First-principles data

compound; symmetry; case; method; remark; result; measured
Lu₄PdGa₁₂; #229; -; DFT-r2SCAN; -; "nearest-neighbour Pd–Ga distance 2.51 Å; dNN(Ga–Ga) 2.72 Å; nearest-neighbour Lu–Ga distance 2.99 Å"; -
FeZr₆Cl₁₄; #64; -; r2SCAN+rVV10; -; "mean Fe on-site force constant 380 N/m; mean Zr on-site force constant 226 N/m; mean Cl on-site force constant 83 N/m"; -
lanthanum polyphosphate; #20; -; DFT-r2SCAN; -; "na 1.651; refractive index for light polarized along the b axis 1.639; refractive index nc (E ∥ c) 1.597"; LaP3O9 (amorphous): refractive index = 1.6 (at 546.06 nm, melt-quenched glass)
Mn₂SiF₈; #12; -; r2SCAN+U; -; maximum spin moment within an atomic sphere 4.25 Bohr magnetons; -
Y₅Co₂Rh; #140; -; DFT-r2SCAN; -; bulk modulus K 70 GPa; -
Ti₂Ni₉Cu; #123; -; r2SCAN + SOC; -; μ₀M_spin 0.17 T; -
Bi2AlTe2BrCl4; C2/c; -; r2SCAN shifted to the HSE06 gap + SOC; -; "theoretical blueshift of the absorption onset from the bandgap 0.42 eV; energy at which direct absorption first reaches 10 per micrometre 1.70 eV; direct contribution to the absorption coefficient at 589 nm 11 per μm; limiting efficiency of a 0.5-micrometre-thick solar cell based on the direct absorption spectrum 17.5 %"; -
Ba₂Pt₂Zn; #71; -; DFT (LDA); -; mean atomic volume 24 A^3/atom; -
MnIn; #191; -; HISS; -; frequency of the lowest Γ-point optical mode (negative values denote imaginary frequencies) 53.47 cm⁻¹; -
SrWF5; C2/c; O substituting for F (site 3 of 3), 1 in 20; r2SCAN+SOC; -; "theoretical maximum gap around the Fermi energy 0.261 eV; theoretical energy of the lowest unoccupied state relative to the highest occupied state 0.000 eV"; -
Pnma Ru2Si(001) on Pm-3m PbTiO3(100); -; -; r2SCAN+rVV10; this method failed a lab check: work of separation; separation work 1.53 J/m2; -
GaSeF; #11; -; SCAN; doubtful: it includes the strain energy of another functional's geometry; ΔHf -1.4 eV per atom; -
NiHf₂S₄; #8; -; DFT-r2SCAN; -; cohesive energy Ec including the spin-orbit interaction 5.58 eV per atom; -
HfTi₄Os; #12; -; DFT-r2SCAN; -; "bare intraband plasma frequency ħω_p 2.71 eV; smallest eigenvalue of the unscreened plasma frequency tensor 2.57 eV; energy of the lowest-lying plasmon 9.50 eV; solar absorptance of an opaque sample 44 %; visible light transmittance of a 10 nm film 18 %; hyperbolic spectral bandwidth Δ(ħω) 0.00 eV"; -
Rh₃BiH; #221; -; DFT-r2SCAN; -; ΔHf -0.1 eV per atom; -
HgBeTe₂; #122; -; r2SCAN+rVV10 and r2SCAN; -; "C11 76.0 GPa; C12 41.8 GPa; C13 40.7 GPa; C33 68.4 GPa; C44 32.1 GPa; C66 34.6 GPa"; -